Simulation summary

With r2SCAN, we obtain for SrRu3C (space group Pm-3m) a total magnetic moment of 0.00 μB/formula unit.

With r²SCAN+U+rVV10, we obtain for MgNiBr4 (space group R-3m) a total magnetic moment of 2.00 μB/formula unit.

With r²SCAN+U, we obtain for KCo2O4 (space group Pmmn) a total magnetic moment of 0.00 μB/formula unit.

With HSE06, we obtain for YBiO3 (space group R3c) a total magnetic moment of 0.00 μB/formula unit.

With r²SCAN+rVV10, we obtain for Hg4SiO4 (space group P-1) a total magnetic moment of 0.00 μB/formula unit.

Calculations on Sc3Ag3VSe8 (space group R-3m) with LDA (remark: another spin order may be lower) yield a total magnetic moment of 1.17 μB/formula unit.

With r2SCAN, we obtain for ZnSeO3·H2O (space group P21/c) a total magnetic moment of 0.00 μB/formula unit.

Calculations on MoVSeTe3 (space group P3m1) with LDA (remark: another spin order may be lower) yield a total magnetic moment of 0.76 μB/formula unit.

Calculations on Ba3Mn2O5 (space group Immm) with r²SCAN+rVV10 (remark: not the ground state) yield a total magnetic moment of 6.83 μB/formula unit.

Calculations on CdGe2As2 (space group R-3m) with r²SCAN+rVV10 yield a total magnetic moment of 0.00 μB/formula unit.

Calculations on Sc2RhIr (space group Fm-3m) with r2SCAN yield a total magnetic moment of 0.00 μB/formula unit.

Calculations on Ta7MoN8 (space group P-6m2) with PBEsol yield a total magnetic moment of 0.00 μB/formula unit.

With r2SCAN, we obtain for Sc5Al (space group Cmmm) a total magnetic moment of 0.00 μB/formula unit.

Calculations on Ca2ZnO3 (space group Cmc21) with r2SCAN yield a total magnetic moment of 0.00 μB/formula unit.

With r2SCAN, we obtain for chalcopyrite MgSiP2 (space group I-42d) a total magnetic moment of 0.00 μB/formula unit.

Calculations on B2 AgGd (space group Pm-3m) with PBEsol (remark: other calculations of this phase find no net moment) yield a total magnetic moment of 7.23 μB/formula unit.

Calculations on Tl2CeP2S7 (space group P21/c) with HSEsol yield a total magnetic moment of 1.00 μB/formula unit.

With r2SCAN, we obtain for Fe(CN)2 (space group C2/m) a total magnetic moment of 0.00 μB/formula unit.

Calculations on CrSiS3 (space group R-3) with r²SCAN+rVV10 yield a total magnetic moment of 0.00 μB/formula unit.

Calculations on Cs2RbP2 (space group C2/c) with r²SCAN+rVV10 yield a total magnetic moment of 1.0 μB/formula unit.

With HSE06, we obtain for Zn5NiS5 (space group I-4) a total magnetic moment of 0.00 μB/formula unit.

Calculations on LiCuMg6O8 (space group Fm-3m) with HSE06 yield a total magnetic moment of 0.00 μB/formula unit.

Calculations on LaAuS2 (space group Pbcm) with r2SCAN yield a total magnetic moment of 0.00 μB/formula unit.

With r2SCAN, we obtain for Ba6Sc2Al3IrO15 (space group P-6m2) a total magnetic moment of 0.00 μB/formula unit.

Calculations on Nb3CrC4 (space group Pm-3m) with rSCAN (remark: another spin order may be lower) yield a total magnetic moment of 2.29 μB/formula unit.

With HSE06, we obtain for Ni2GeO4 (space group Fd-3m) a total magnetic moment of 0.00 μB/formula unit.

Calculations on Cr7ReN16 (space group P-6m2) with r2SCAN (remark: the magnetic order is undecided) yield a total magnetic moment of 0.99 μB/formula unit.

Calculations on MgZnTh2N4 (space group Pmc21) with LDA yield a total magnetic moment of 0.00 μB/formula unit.

Calculations on Sc2TiCo2 (space group C2/c) with r2SCAN yield a total magnetic moment of 0.00 μB/formula unit.

Calculations on Mg3Mn2Al18 (space group Fd-3m) with r2SCAN yield a total magnetic moment of 3.94 μB/formula unit.

With r2SCAN, we obtain for La2WO6 (space group Fddd) a total magnetic moment of 0.00 μB/formula unit.

With r²SCAN0, we obtain for DyNbO4 (space group C2/c) (remark: 4f moments left out) a total magnetic moment of 0.00 μB/formula unit.